Crystal  Symmetry  Method  Result
Nb3Rh2Au  P4/mmm  r²SCAN  density of states at the Fermi level with spin-orbit coupling 0.86 per eV per atom
Ag2Au2Sb  P4/mbm  r²SCAN  density of states at the Fermi level with spin-orbit coupling 0.33 per eV per atom
V2W3Mo3  Immm  r²SCAN  density of states at the Fermi level with spin-orbit coupling 0.47 per eV per atom
La2Pt3AlSi4  P-4m2  r²SCAN  density of states at the Fermi level with spin-orbit coupling 0.32 per eV per atom; cohesive energy with SOC 5.63 eV/atom
SrMg2Pt  Cmcm  r²SCAN  density of states at the Fermi level with spin-orbit coupling 0.52 per eV per atom
tetragonal BaIr2P2  I4/mmm, tetragonal  r²SCAN  density of states at the Fermi level with spin-orbit coupling 0.50 per eV per atom
monoclinic Sr7Os4O19  C2/m, monoclinic  r²SCAN  density of states at the Fermi level with spin-orbit coupling 0.32 per eV per atom
rhombohedral Sc8Ge3AsTe4  R-3m, rhombohedral  r²SCAN  density of states at the Fermi level with spin-orbit coupling 0.21 per eV per atom
Y2Sc3PuS6  C2/m  r²SCAN  density of states at the Fermi level with spin-orbit coupling 0.48 per eV per atom
rhombohedral InHfS2  R3m, rhombohedral  r²SCAN  density of states at the Fermi level with spin-orbit coupling 0.42 per eV per atom
NaTl2NpBr8  P2/m  r2SCAN+rVV10  density of states at the Fermi level with spin-orbit coupling 0.46 per eV per atom
Pu3SnC  Pm-3m  r²SCAN  density of states at the Fermi level with spin-orbit coupling 1.40 per eV per atom
triclinic AgAu12In6  P-1, triclinic  r²SCAN  density of states at the Fermi level with spin-orbit coupling 0.34 per eV per atom
orthorhombic Cs2NaGeSb2  Ibam, orthorhombic  r2SCAN+rVV10  density of states at the Fermi level with spin-orbit coupling 0.26 per eV per atom
orthorhombic La2Au2Ge3  Cmcm, orthorhombic  r²SCAN  density of states at the Fermi level with spin-orbit coupling 0.25 per eV per atom
hexagonal ScHfN2  P63/mmc, hexagonal  r²SCAN  density of states at the Fermi level with spin-orbit coupling 0.27 per eV per atom; cohesive energy with SOC 6.93 eV/atom
tetragonal Ca5AuZn2  I4/mcm, tetragonal  r²SCAN  density of states at the Fermi level with spin-orbit coupling 0.80 per eV per atom
orthorhombic Y3Ni2Sn7  Cmmm, orthorhombic  r²SCAN  density of states at the Fermi level with spin-orbit coupling 0.30 per eV per atom
orthorhombic HfFe4Si2  Pnnm, orthorhombic  r²SCAN  density of states at the Fermi level with spin-orbit coupling 0.42 per eV per atom; cohesive energy with SOC 5.19 eV/atom
tetragonal Y5PtTe4  I4/mmm, tetragonal  r2SCAN+rVV10  density of states at the Fermi level with spin-orbit coupling 0.45 per eV per atom
monoclinic Ti8InSb2  C2/m, monoclinic  r²SCAN  density of states at the Fermi level with spin-orbit coupling 0.56 per eV per atom
orthorhombic Y2Au3Al5  Ibam, orthorhombic  r²SCAN  density of states at the Fermi level with spin-orbit coupling 0.35 per eV per atom
Sr2Ag4AuZn3  P-4m2  r²SCAN  density of states at the Fermi level with spin-orbit coupling 0.43 per eV per atom
triclinic TaNi8Rh6  P-1, triclinic  r²SCAN  density of states at the Fermi level with spin-orbit coupling 0.95 per eV per atom; cohesive energy with SOC 5.12 eV/atom